First-principles data

compound & symmetry & theory & result \\
\hline
Zr₂Ni₆Al & No. 164 & DFT (r2SCAN) & mean Bader charge (Zr) 1.64 e; mean Bader charge (Ni) -0.84 e; mean Bader charge (Al) 1.75 e \\
SrPd₂GaAs & No. 129 & DFT (r2SCAN) & mean Bader charge (Sr) 1.41 e; mean Bader charge (Pd) -0.61 e; mean Bader charge (Ga) 0.25 e; mean Bader charge (As) -0.45 e \\
La₂Zn₅In & No. 63 & DFT (r2SCAN) & mean Bader charge (La) 1.42 e; mean Bader charge (Zn) -0.39 e; mean Bader charge (In) -0.90 e \\
Hg₃PuO₂F₆ & No. 65 & r²SCAN+rVV10 & mean Bader charge (Hg) 1.17 e; mean Bader charge (Pu) 2.73 e; mean Bader charge (O) -0.92 e; mean Bader charge (F) -0.73 e \\
C16H18O4 & P21/c & r²SCAN+rVV10 & mean Bader charge (C) 0.17 e; mean Bader charge (H) 0.12 e; mean Bader charge (O) -1.19 e \\
CrMn₂Pd₉ & No. 123 & DFT (r2SCAN) & mean Bader charge (Cr) 1.03 e; mean Bader charge (Mn) 0.99 e; mean Bader charge (Pd) -0.33 e \\
MnCuAu₂ & No. 123 & DFT (r2SCAN) & mean Bader charge (Mn) 1.03 e; mean Bader charge (Cu) 0.31 e; mean Bader charge (Au) -0.67 e \\
Gd4Te3Se4 & C2/m & r²SCAN+rVV10 & mean Bader charge (Gd) 1.82 e; mean Bader charge (Te) -0.80 e; mean Bader charge (Se) -1.22 e \\
Sc4B3C4 & Cmmm & DFT (r2SCAN) & mean Bader charge (Sc) 1.76 e; mean Bader charge (B) 0.79 e; mean Bader charge (C) -2.35 e \\
CdP₂ & No. 98 & DFT (r2SCAN) & mean Bader charge (Cd) 0.67 e; mean Bader charge (P) -0.34 e \\
CsVSeS₂ & No. 2 & r²SCAN+rVV10 & mean Bader charge (Cs) 0.82 e; mean Bader charge (V) 1.54 e; mean Bader charge (Se) -0.51 e; mean Bader charge (S) -0.92 e \\
C₁₂H₁₂N₂O₄ & No. 9 & r²SCAN+rVV10 & mean Bader charge (C) 0.42 e; mean Bader charge (H) 0.21 e; mean Bader charge (O) -1.22 e; mean Bader charge (N) -1.33 e \\
TiV₂Ru & No. 71 & DFT (r2SCAN) & mean Bader charge (Ti) 1.21 e; mean Bader charge (V) 0.30 e; mean Bader charge (Ru) -1.81 e \\
δ′-LiAl₃ & - & DFT (r2SCAN) & mean Bader charge (Li) 0.85 e; mean Bader charge (Al) -0.28 e \\
Ta₃NbC & No. 12 & DFT (r2SCAN) & mean Bader charge (Ta) 0.62 e; mean Bader charge (Nb) 0.11 e; mean Bader charge (C) -1.96 e \\
C₉H₁₂N₂O₆ & No. 1 & r²SCAN+rVV10 & mean Bader charge (C) 0.72 e; mean Bader charge (H) 0.28 e; mean Bader charge (O) -1.19 e; mean Bader charge (N) -1.34 e \\
Ag₆Al₅ & No. 2 & DFT (r2SCAN) & mean Bader charge (Ag) -0.69 e; mean Bader charge (Al) 0.83 e \\
CoNiPt₂ & No. 47 & DFT (r2SCAN) & mean Bader charge (Co) 0.62 e; mean Bader charge (Ni) 0.39 e; mean Bader charge (Pt) -0.50 e \\
CaZn2Al2 & P4/nmm & DFT (r2SCAN) & mean Bader charge (Ca) 1.37 e; mean Bader charge (Zn) -1.34 e; mean Bader charge (Al) 0.65 e \\
Ni₉Cu₂Zn & No. 123 & DFT (r2SCAN) & mean Bader charge (Ni) -0.05 e; mean Bader charge (Cu) 0.05 e; mean Bader charge (Zn) 0.32 e \\
RhGa₂ & No. 63 & DFT (r2SCAN) & mean Bader charge (Rh) -0.85 e; mean Bader charge (Ga) 0.42 e \\
TaVMoO6 & P-31c & r²SCAN+U & mean Bader charge (Ta) 2.99 e; mean Bader charge (V) 1.97 e; mean Bader charge (Mo) 2.42 e; mean Bader charge (O) -1.23 e \\
LiH₂SI & No. 51 & r²SCAN+rVV10 & mean Bader charge (Li) 0.91 e; mean Bader charge (H) 0.06 e; mean Bader charge (S) -0.23 e; mean Bader charge (I) -0.79 e \\
Cs2Tl2Se3 & C2/m & r²SCAN+rVV10 & mean Bader charge (Cs) 0.79 e; mean Bader charge (Tl) 0.53 e; mean Bader charge (Se) -0.88 e \\